DFT results

NaCrW2O8 in P2/c was studied in r2SCAN+U, where its bulk modulus B0 equals 105 GPa. Within r²SCAN, Ag2Zn3Al2 in C2/m is found to have a bulk modulus B0 of 92 GPa.